Simulation summary

According to derived from the RPA on formation and cohesion (on r²SCAN's orbitals), orthorhombic strontium magnesium hydride (SrMgH4) (Cmc2_1) has a random-phase approximation (RPA) formation energy E_f normalized per H atom of -0.724 eV.